Calculated properties

We ran HSE06 with spin–orbit coupling on holes in PbCl2-type thorium disulfide and found that its maximum S²σ/τ at 300 K is 12 ×10¹⁰ W/(m K² s), its maximum S²σ/τ at 600 K is 35 ×10¹⁰ W/(m K² s) and its maximum S²σ/τ at 900 K is 56 ×10¹⁰ W/(m K² s).